Computed values

With DFT-r2SCAN, we obtain for tetragonal intermetallic Co4ZnAl3 (space group P4/mmm) (same cell size and shape as Co4ZnGa3) a compression modulus of 182 GPa.
Calculations on VNiPt2 (space group P4/mmm) with PET-OMat-S (machine-learned potential) yield a compression modulus of 223 GPa.
With DFT-r2SCAN, we obtain for monoclinic Y2GaN3 (yttrium gallium nitride) (space group C2/c) a compression modulus of 138 GPa.
Calculations on tetragonal intermetallic Sr2RhSn8 (space group P4/mmm) with DFT-r2SCAN yield a compression modulus of 56 GPa.